DFT results

[DFT (r2SCAN)] Li2Ni5TiO8 [Immm]: density = 5.62 g/cm³, energy above competing phases = 20 meV/atom, cohesive energy = 5.15 eV/atom